{"compound": "Ba2RbP5O15", "space_group": "Pc, No. 7", "method": "r²SCAN", "slope of Eg versus pressure [meV/GPa]": 70.8, "computed band gap volume deformation potential [eV]": -2.97, "computed dE_g^dir/d ln V [eV]": -3.28, "B [GPa]": 42.0}
{"compound": "IrCuIn4", "space_group": "P4/mmm", "method": "r²SCAN", "ΔHf [eV atom⁻¹]": -0.18}
{"compound": "Co2AlSn", "space_group": "P4/mmm", "system": "P4/mmm order with 67% unlike pairs", "method": "GGA-PBEsol", "computed energy gap [eV]": 0.00}
{"compound": "PdAs", "space_group": "Pnma, No. 62", "method": "r²SCAN", "(ρλ)_max (worst transport axis) [×10⁻¹⁶ Ω m²]": 12.1}
{"compound": "Co2CuAgO4", "space_group": "P-6m2, No. 187", "method": "GGA-PBEsol", "volumetric mass density [g/cc]": 7.200, "average nearest-neighbor distance [Å]": 1.897, "cell length a [Å]": 2.832, "lattice parameter c [Å]": 11.73, "average of the 6 shortest interatomic distances from the Co site [Å]": 1.894}
{"compound": "K2Ag3Br8", "space_group": "C2/m", "method": "r2SCAN+rVV10", "Fermi-level density of states [per eV per atom]": 0.48}
{"compound": "Hg4Sb2ONF12", "space_group": "F-43m, No. 216", "method": "r2SCAN+rVV10", "volumetric mass density [g/cc]": 7.65, "energy relative to competing phases [meV/atom]": 104, "cohesive energy of the solid [eV atom⁻¹]": 3.14, "density of states at the Fermi level [per eV per atom]": 0.08}
{"compound": "RhV", "space_group": "Pm-3m, No. 221", "method": "PET-OMat-S (machine-learned potential)", "remark": "without LO-TO splitting", "highest phonon wavenumber at q = 0 (without LO–TO splitting) [1/cm]": 87}
{"compound": "non-crystalline As5Te58S37", "method": "r2SCAN+rVV10", "remark": "a learned potential made the glass; its conductivities tend to be high", "Cahill–Pohl κ_min at 300 K [W m-1 K-1]": 0.24, "high-temperature amorphous limit of thermal conductivity (Cahill–Pohl) [W m-1 K-1]": 0.25, "longitudinal sound speed cL [km/s]": 2.18, "transverse sound velocity [km/s]": 1.16}
{"compound": "InCu3Pd4", "space_group": "P4/mmm, No. 123", "method": "r²SCAN", "reflectivity (450 nm) [%]": 55, "reflectivity (550 nm) [%]": 60, "reflectivity (633 nm) [%]": 63, "reflectivity (650 nm) [%]": 63}
{"compound": "ZrSc3Na3S8", "space_group": "R-3m, No. 166", "method": "r2SCAN shifted to the HSE06 gap", "computed excess of the optical onset over the energy gap [eV]": 0.24, "lowest photon energy with direct absorption coefficient α_dir ≥ 10 μm⁻¹ [eV]": 3.30, "optical absorption coefficient for vertical transitions at a wavelength of 589 nm [per μm]": 0.00, "ideal solar cell efficiency η (thickness L = 0.5 μm, direct absorption) [%]": 9.5}
{"compound": "HgSn2Br4", "space_group": "Cc", "method": "r2SCAN+rVV10", "mean Bader charge on mercury atoms [e]": 0.10, "mean Bader charge on tin atoms [e]": 1.15, "mean Bader charge on bromine atoms [e]": -0.60}
{"compound": "Cu2GeSSe2 (100) surface", "space_group": "Cmc21, No. 36", "system": "11.5 Å slab", "method": "HSEsol+SOC", "computed min. direct gap [eV]": 1.422}
{"compound": "C12H17N3O3", "space_group": "P-1, No. 2", "method": "r2SCAN+rVV10 shifted to the HSE06 gap", "computed excess of the optical onset over the energy gap [eV]": 0.02, "lowest photon energy with direct absorption coefficient α_dir ≥ 10 μm⁻¹ [eV]": 2.82, "optical absorption coefficient for vertical transitions at a wavelength of 589 nm [per μm]": 0.00, "ideal solar cell efficiency η (thickness L = 0.5 μm, direct absorption) [%]": 5.6}
{"compound": "Li6FeBr6Cl2", "space_group": "I4/mmm", "method": "r2SCAN+U", "separation of the two highest valence bands in the VBM spin channel [eV]": 0.00}
{"compound": "gallium oxide chloride", "space_group": "Pmmn, No. 59", "system": "300 K", "method": "r2SCAN+rVV10", "heat-carrier mean free path (median) [nm]": 62, "median group velocity of heat-carrying phonons [km/s]": 3.4, "median τ of heat-carrying phonons [ps]": 19}
{"compound": "Fe3Se", "space_group": "Cmcm, No. 63", "method": "HISS", "density of states N(E) averaged over approximately EF ± 0.2 eV [states/eV per atom]": 0.138, "DOS spin polarization near EF [%]": 0.72, "largest local magnetic moment (spin contribution) [μB]": 3.502}
{"compound": "ScNi5Al4", "space_group": "P4/mmm", "method": "r²SCAN", "ΔHf [eV atom⁻¹]": -0.62}
{"compound": "BaAg2In", "space_group": "P63/mmc", "method": "r²SCAN", "Vzz(Ba) [×10²¹ V/m²]": -7.58, "asymmetry parameter of the electric field gradient at Ba": 0.00, "Ba NQCC (absolute value) [MHz]": 43.3, "highest zero-field quadrupole resonance frequency of the Ba nuclei [MHz]": 21.6, "Vzz(Ag) [×10²¹ V/m²]": 12.5, "asymmetry parameter of the electric field gradient at Ag": 0.00}
{"compound": "CuTlPO4", "space_group": "C2/c, No. 15", "system": "300 K", "method": "r²SCAN", "lattice thermal conductivity κL in the a direction [W m-1 K-1]": 1.1, "phonon thermal conductivity along b [W m-1 K-1]": 1.5, "κ_lat (c axis) [W m-1 K-1]": 0.68}
{"compound": "Ba3Pd4Si4", "space_group": "Immm", "method": "r²SCAN", "interband contribution to ε2 at 3 eV": 6.1, "interband contribution to ε2 at 5 eV": 5.6}
{"compound": "ZnMg3S4", "space_group": "P-43m, No. 215", "method": "TASK", "computed min. direct gap minus Eg (TASK mGGA) [eV]": 0.00}
{"compound": "RuY3B7", "space_group": "Cmcm, No. 63", "method": "r²SCAN", "unscreened Drude plasma energy [eV]": 1.55, "lowest-energy plasmon [eV]": 18.76, "solar absorptance at zero transmittance [%]": 55, "T_vis of a 10 nm film [%]": 31, "width of the hyperbolic frequency range [eV]": 0.00, "average interband ε₂ between 800 and 2500 nm": 19}
{"compound": "face-centered cubic elemental ruthenium", "method": "AM05", "computed energy gap [eV]": 0.00, "observed": "Ru (hexagonal, P63/mmc): band gap = 0 eV (a metal, no gap)"}